Crystal  Space group  Case  Functional  Result  experiment
CoPtZn2  P4/mmm  Al substituting for Zn, 1 in 16  r²SCAN+rVV10  substitution energy -0.80 eV  -
Ge2SnF8  C2/m  O substituting for F (site 3 of 3), 1 in 24  HSE06  calculated E_LUMO − E_HOMO 2.146 eV; net magnetic moment of the simulation cell (spin only) 1 μB  -
baddeleyite-type HfO2  -  defect pair of Y replacing Hf and an O vacancy defect  r²SCAN  lowest energy found relative to the nearest-neighbour configuration for defects 4.87 Å apart in charge state +1 0.48 eV; lowest energy found relative to the nearest-neighbour configuration for defects 4.98 Å apart in charge state +1 0.46 eV  -
monoclinic La8CoNi2Rh  P2/m, No. 10  -  r²SCAN  mean local plus induced spin moment per Co atom 0.41 μB  -
tetragonal CdZnTe2  P-4m2, No. 115  -  r²SCAN  temperature coefficient of the conduction band edge at 300 K (fixed lattice) -0.14 meV/K; fixed-lattice zero-point renormalisation of the conduction band edge -13 meV; conduction band edge shift at 300 K (fixed lattice) -49 meV  -
δ-GaSe  P63mc  Se vacancy, site 2b at 1/3 2/3 0.61  r²SCAN+rVV10 with HSE06 band edges  acceptor ionization energy (-/0) 1.04 eV; acceptor level (-/0) below Ec 0.82 eV; double acceptor level (2-/-) above Ev 1.25 eV; double acceptor level (2-/-) below Ec 0.61 eV  -
Cu4SiP8  I41/a  at 300 K  r²SCAN  phonon frequency below which 50% of the heat is carried for a grain size of 100 nm 61 cm-1; phonon frequency below which 90% of the heat is carried for a grain size of 100 nm 248 cm-1  -
tetragonal CsTl2HgCl5  I4/mcm, No. 140  -  r²SCAN+rVV10  average QTAIM charge of Cs 0.87 e; average QTAIM charge of Tl 0.75 e; average QTAIM charge of Hg 0.85 e; average QTAIM charge of Cl -0.64 e  -
rhombohedral Mg3WO6  R-3, No. 148  H in an interstitial position  r²SCAN with HSE06 band edges  donor level (0/+) above Ev 3.64 eV; donor ionization energy (0/+) 1.17 eV  -
monoclinic Ti3Nb2Co2  C2/m, No. 12  -  r²SCAN  (ρλ)_max (worst transport axis) 30.7 ×10⁻¹⁶ Ω m²; spin polarisation of the current -4 %  -
monoclinic BaZn2(AsO4)2  P21/c, No. 14  Mo replacing As, site multiplicity 4, Wyckoff letter e, coordinates 0.45 0.7 0.07  r²SCAN with HSE06 band edges  donor level (0/+) above Ev 4.27 eV; donor ionization energy (0/+) 0.92 eV  -
PbZn4SiTeO10  Pnma  -  r²SCAN  ratio of bulk modulus to shear modulus 2.23; compressional wave velocity 5.49 km s⁻¹; shear sound velocity 2.91 km s⁻¹; mean sound speed 3.25 km s⁻¹; characteristic Debye temperature Θ 418 K; κ_min 1.2 W/m·K  -
orthorhombic CsRbHBr3  Cmcm, No. 63  -  r²SCAN+rVV10  Cs 5p PDOS per atom integrated over occupied states 6.0; Cs 5p-band center vs. VBM (occupied states) -6.73 eV; Rb 4p PDOS per atom integrated over occupied states 6.0; Rb 4p-band center vs. VBM (occupied states) -9.16 eV; H 1s PDOS per atom integrated over occupied states 0.6; H 1s-band center vs. VBM (occupied states) -5.05 eV  -
trigonal PbGaNpCl6  P-31c, No. 163  -  r²SCAN+U  local magnetic moment on Np 3.71 μB  -
PKU-5 (Al4B6O15)  -  electrons  r²SCAN+SOC  600 K Seebeck coefficient when doped to 1e+18 carriers per cubic centimeter -520 μV K⁻¹; 600 K Seebeck coefficient when doped to 1e+19 carriers per cubic centimeter -323 μV K⁻¹; 600 K Seebeck coefficient when doped to 1e+20 carriers per cubic centimeter -144 μV K⁻¹; 600 K Seebeck coefficient when doped to 1e+21 carriers per cubic centimeter -32 μV K⁻¹  -
triclinic Li3La8CuNb4O24  P-1, No. 2  -  r²SCAN  electronic contribution to the dielectric constant from r2SCAN 5.11  -
orthorhombic Ni8Si2P  Immm, No. 71  -  r²SCAN  interband imaginary permittivity ε″ at 3 eV 9.6; interband imaginary permittivity ε″ at 5 eV 7.4  -
rhombohedral Zn2MnAl3S8  R-3m, No. 166  -  r²SCAN  absolute value of the nuclear quadrupole coupling constant of manganese 0.534 MHz; highest pure quadrupole resonance frequency of manganese 0.160 MHz; principal component of the electric field gradient at the aluminum site 0.20 ×10²¹ V/m²; asymmetry parameter of the electric field gradient at Al 0.50; absolute value of the nuclear quadrupole coupling constant of aluminum 0.707 MHz; highest pure quadrupole resonance frequency of aluminum 0.203 MHz  -
antiperovskite Y3SnC  -  Sn_Y–Y_Sn double antisite, charge: 0  r²SCAN  formation energy of a pair of neighbouring anti-site defects 6.02 eV  -
rutile GeO2  -  -  GGA-PBEsol  a-axis length 4.426 Å; unit-cell edge length c 2.887 Å; density 6.144 g/cc; average nearest-neighbor distance 1.885 Å; shortest O nearest-neighbour distance 1.885 Å; d_max from O to its first coordination shell 1.917 Å  a = 4.4, c = 2.9 Å (tetragonal), density = 6.28 g/cm³ (tetragonal, single crystal)
MAX-phase Zr2InN  -  interstitial N diffusion, path: the easiest  r²SCAN on a learned potential's paths  migration barrier 1.21 eV  -
tetragonal TiCoIr2  P4/mmm, No. 123  -  r²SCAN  atomic volume 13.5 Å³/atom  -
orthorhombic Y4N2S3  Pnnm, No. 58  -  r²SCAN+SOC  valence-band spin splitting Δv 0.00 meV; valence-band spin-splitting constant 0.00 eV Å; conduction-band spin splitting Δc 0.00 meV; conduction-band spin-splitting constant α 0.00 eV Å  -
monoclinic V5W5Mo2  C2/m, No. 12  -  r²SCAN  V 3d PDOS per atom integrated over occupied states 3.9; EF-referenced center of mass of the occupied V 3d partial DOS -1.55 eV; W 5d PDOS per atom integrated over occupied states 5.0; EF-referenced center of mass of the occupied W 5d partial DOS -2.48 eV; Mo 4d PDOS per atom integrated over occupied states 5.3; EF-referenced center of mass of the occupied Mo 4d partial DOS -2.40 eV  -